Calculated properties

- TiVCSe [P-3m1]: DFT-PBE net magnetization 0.0 μB per atom